Simulation summary

DFT (r2SCAN) gives orthorhombic GaIn2S in Cmcm a longest distance from S to its first shell of neighbours of 2.904 Å.